First-principles data

We ran LDA on monoclinic NaTlCaS₂ [No. 12] and found that its cell volume V is 484.9 Å³ and its number of atoms in the cell is 20.

When monoclinic MgZnSi₂Sb₂As₂ [No. 5] is calculated with PET-OMAD-S (machine-learned potential), the cell volume is 404.2 Å³ and the number of formula units Z is 2.

We ran PET-OMAD-S+D3(BJ) (machine-learned potential) on monoclinic GaAl₂Te₃ [No. 12] and found that its cell volume is 672.7 Å³, its number of atoms in the cell is 24 and its volume per atom is 28.03 Å³.

When cubic Au₂NiAg [No. 216] is calculated with PET-OMat-S (machine-learned potential), the conventional cell volume is 259.4 Å³ and the number of formula units Z is 4.

When monoclinic ScCrW₄ [No. 8] is calculated with PET-OMat-S (machine-learned potential), the conventional cell volume is 192.2 Å³ and the number of atoms in the cell is 12.

When CsRb2I3 [P-3m1] is calculated with PBEsol, the unit cell volume is 305.6 Å³ and the number of formula units Z is 1.

We ran r2SCAN on monoclinic TbTmSi₂O₇ [No. 5] and found that its unit cell volume (22 atoms) is 282.5 Å³.

We ran HSE06 on cubic Sc₂GeTe₄ [No. 227] and found that its volume of the conventional unit cell (Z = 8) is 1814 Å³ and its volume per atom is 32.40 Å³.